| compound | space group | functional | result |
|---|---|---|---|
| inverse perovskite Sc3InC | - | DFT (LDA) | unit cell volume (5 atoms) 88.14 Å³ |
| ordered In0.5Ga0.5Te | Cm | rev-vdW-DF2 | volume of the conventional unit cell 241.0 Å³; number of atoms in the cell 8; volume per atom 30.12 Å³ |
| RuOF | P3m1 | r²SCAN+rVV10 | volume of the unit cell (Z = 1) 35.02 Å³; volume per atom 11.67 Å³ |
| BaTa2O6 (barium metatantalate) | P-31m | HSEsol | unit cell volume (Z = 1) 137.5 Å³ |
| CoSnCl5F | P1 | DFT (PBEsol) | volume of the unit cell (Z = 1) 166.7 Å³; volume per atom 20.84 Å³ |
| Bi8B27O36F9 | P1 | r²SCAN+rVV10 | cell volume V (80 atoms) 1048 Å³ |
| Sc5Hf5Ge6 | Amm2 | r²SCAN+rVV10 | conventional cell volume 620.5 Å³; number of formula units Z 2 |
| Hf4C2AsTe | P-6m2 | hybrid DFT (HSE06) | volume of the conventional unit cell (8 atoms) 132.6 Å³ |
| LuAl3Se6 | C2/m | r²SCAN+rVV10 | unit cell volume 1016 Å³; number of atoms in the cell 40 |
| wurtzite GeSi | P63mc | DFT (r2SCAN) | conventional cell volume (4 atoms) 85.20 Å³; volume per atom 21.30 Å³ |
| LiIn2GeBr5 | Cmc2_1 | r²SCAN+rVV10 | conventional cell volume (Z = 4) 1059 Å³; volume per atom 29.41 Å³ |
| HfNi3 | Pm-3m | DFT (LDA) | unit cell volume (4 atoms) 47.70 Å³ |